Simulation summary

According to r2SCAN, tetragonal C4FeHgN4S4 (I-4) has a mean Bader charge (Hg) of 0.63 e, a mean Bader charge (Fe) of 1.52 e, a mean Bader charge (C) of 0.58 e, a mean Bader charge (N) of -1.43 e and a mean Bader charge (S) of 0.30 e.
According to r2SCAN, tetragonal Au4InLa2Si3 (P-4m2) has a mean Bader charge (La) of 1.64 e, a mean Bader charge (Au) of -1.11 e, a mean Bader charge (In) of 0.48 e and a mean Bader charge (Si) of 0.22 e.
According to r2SCAN+U, tetragonal CrF4In2 (I4/mmm) has a mean Bader charge (In) of 0.86 e, a mean Bader charge (Cr) of 1.68 e and a mean Bader charge (F) of -0.85 e.
At the r2SCAN level, orthorhombic AuBaSn2 (Cmcm) shows a mean Bader charge (Ba) of 1.23 e, a mean Bader charge (Au) of -1.12 e and a mean Bader charge (Sn) of -0.05 e.
According to r2SCAN+rVV10, tetragonal FrTe4Y (P4/nbm) has a mean Bader charge (Fr) of 0.78 e, a mean Bader charge (Y) of 1.82 e and a mean Bader charge (Te) of -0.65 e.
According to r2SCAN+U, orthorhombic Co2F8InNa (Cmmm) has a mean Bader charge (Na) of 0.90 e, a mean Bader charge (Co) of 1.56 e, a mean Bader charge (In) of 2.21 e and a mean Bader charge (F) of -0.78 e.
According to r2SCAN, tetragonal AuCoZr2 (P4/mmm) has a mean Bader charge (Zr) of 1.39 e, a mean Bader charge (Co) of -1.31 e and a mean Bader charge (Au) of -1.47 e.
At the r2SCAN level, CaMgAg4Ga2 (R-3m) shows a mean Bader charge (Ca) of 1.39 e, a mean Bader charge (Mg) of 1.59 e, a mean Bader charge (Ag) of -0.69 e and a mean Bader charge (Ga) of -0.10 e.
At the r2SCAN level, CdSiN2 (I-42d) shows a mean Bader charge (Cd) of 1.05 e, a mean Bader charge (Si) of 3.17 e and a mean Bader charge (N) of -2.11 e.
According to r2SCAN, X1-Ho2O5Si has a mean Bader charge (Ho) of 2.24 e, a mean Bader charge (Si) of 3.31 e and a mean Bader charge (O) of -1.56 e.
At the r2SCAN level, tetragonal AgGaPd5 (P4/mmm) shows a mean Bader charge (Pd) of -0.17 e, a mean Bader charge (Ag) of 0.15 e and a mean Bader charge (Ga) of 0.71 e.
At the r2SCAN level, monoclinic CaCr2O7 (P21) shows a mean Bader charge (Ca) of 1.67 e, a mean Bader charge (Cr) of 2.21 e and a mean Bader charge (O) of -0.87 e.
According to r2SCAN, Fe4CoRh3 (P4/mmm) has a mean Bader charge (Fe) of 0.56 e, a mean Bader charge (Co) of -0.21 e and a mean Bader charge (Rh) of -0.68 e.
At the r2SCAN+rVV10 level, AuIrBr4 (C2/c) shows a mean Bader charge (Au) of 0.22 e, a mean Bader charge (Ir) of 0.67 e and a mean Bader charge (Br) of -0.22 e.
According to r2SCAN, hexagonal Au3LaPd2 (P6/mmm) has a mean Bader charge (La) of 1.74 e, a mean Bader charge (Pd) of -0.29 e and a mean Bader charge (Au) of -0.39 e.
According to r2SCAN, orthorhombic Ca2LaZn4 (Immm) has a mean Bader charge (Ca) of 1.31 e, a mean Bader charge (La) of 1.38 e and a mean Bader charge (Zn) of -1.00 e.
According to r2SCAN+rVV10, orthorhombic PtRb2S2 (Immm) has a mean Bader charge (Rb) of 0.79 e, a mean Bader charge (Pt) of 0.07 e and a mean Bader charge (S) of -0.82 e.
According to r2SCAN, tetragonal HfPdZr (I4mm) has a mean Bader charge (Pd) of -1.52 e.
At the r2SCAN level, triclinic Ac2AsO2 (P-1) shows a mean Bader charge (Ac) of 2.10 e, a mean Bader charge (As) of -1.26 e and a mean Bader charge (O) of -1.47 e.
According to r2SCAN, shannonite (CO4Pb2) has a mean Bader charge (Pb) of 1.38 e, a mean Bader charge (C) of 2.33 e and a mean Bader charge (O) of -1.27 e.
According to r2SCAN, SrTi2O5 (C2) has a mean Bader charge (Sr) of 1.67 e, a mean Bader charge (Ti) of 2.30 e and a mean Bader charge (O) of -1.25 e.
At the r2SCAN level, rhombohedral CaY (R-3m) shows a mean Bader charge (Ca) of 0.80 e and a mean Bader charge (Y) of -0.80 e.
At the r2SCAN+rVV10 level, monoclinic CeCs3Pb2Se6 (C2/m) shows a mean Bader charge (Cs) of 0.77 e, a mean Bader charge (Pb) of 0.99 e, a mean Bader charge (Ce) of 1.86 e and a mean Bader charge (Se) of -1.02 e.
At the r2SCAN+rVV10 level, rhombohedral HoI6In2K (R3) shows a mean Bader charge (K) of 0.83 e, a mean Bader charge (Ho) of 1.91 e, a mean Bader charge (In) of 0.66 e and a mean Bader charge (I) of -0.68 e.